DFT results

| Compound | Symmetry | Method | Result |
|---|---|---|---|
| Ag2Zn4Al3 | C2/m, no. 12 | r2SCAN | average atomic basin volume of silver from Bader analysis 19.3 Å³; average atomic basin volume of zinc from Bader analysis 16.4 Å³; average atomic basin volume of aluminum from Bader analysis 12.5 Å³ |
| Sr3In2Sn3 | Cmcm, no. 63 | r2SCAN | G 15.8 GPa; Young's modulus of elasticity 41.3 GPa; Poisson ratio 0.31; crystal density 5.54 g cm⁻³; modulus of hydrostatic compression 35.9 GPa; universal anisotropy factor A_U 1.0 |
| BaLaCoTaO6 | Cm, no. 8 | HSE06 | largest sphere-integrated Co moment magnitude 2.64 μB |
| Ca2NbMoO6 | P21/c, no. 14 | r2SCAN+U | maximum spin moment within an atomic sphere 1.68 μB; average spin splitting in the highest 1 eV of occupied states 0.021 eV; average spin splitting within 1 eV above the conduction band minimum 0.027 eV; relative energy of the lowest-lying non-altermagnetic spin structure (lowest altermagnet taken as zero) 0.3 meV per magnetic atom |